{"compound": "hexagonal Rb3Sb", "space_group": "P63/mmc", "system": "interstitial Rb", "method": "hybrid DFT (HSE06)", "ε(+/0) − E_v [eV]": 0.63, "donor ionization energy (+/0) [eV]": 0.02}
{"compound": "BaSrPd2P2", "space_group": "P-3m1", "method": "DFT (r2SCAN)", "imaginary dielectric function ε_2 (interband only) at 3 eV": 4.1, "imaginary dielectric function ε_2 (interband only) at 5 eV": 6.0}
{"compound": "Rh8Al", "space_group": "I4/mmm", "method": "DFT (r2SCAN)", "Bader partial charge averaged over Rh sites [e]": -0.26, "Bader partial charge averaged over Al sites [e]": 2.05}
{"compound": "VRu2Be", "space_group": "P4/mmm", "method": "DFT (r2SCAN)", "Bader partial charge averaged over V sites [e]": 1.18, "Bader partial charge averaged over Ru sites [e]": -1.33, "Bader partial charge averaged over Be sites [e]": 1.47}
{"compound": "SnTiH6", "space_group": "Fm-3m", "method": "DFT-PBEsol", "heat of formation [eV/atom]": 0.36}
{"compound": "SrCu2O2", "space_group": "I41/amd", "system": "uniaxial [001] strain of -1%", "method": "DFT (r2SCAN)", "lowest zone-centre optic mode frequency (negative when imaginary) [cm^-1]": 49.87, "average κ_L at room temperature [W/m·K]": 2.452, "lattice thermal conductivity perpendicular to the c axis at room temperature [W/m·K]": 2.297, "lattice contribution to the c-axis thermal conductivity at room temperature [W/m·K]": 2.761, "directionally averaged lattice thermal conductivity at room temperature without isotope scattering [W/m·K]": 2.463}
{"compound": "YPt3 on 6H-SiC(000-1)", "method": "DFT (r2SCAN)", "specific interfacial energy [J m⁻²]": 0.95}
{"compound": "Sc2O2S", "space_group": "P-3m1", "system": "600 K", "method": "DFT (r2SCAN)", "phonon frequency at which cumulative κ_lat reaches 50% of the total [cm^-1]": 133, "phonon frequency at which cumulative κ_lat reaches 90% of the total [cm^-1]": 284}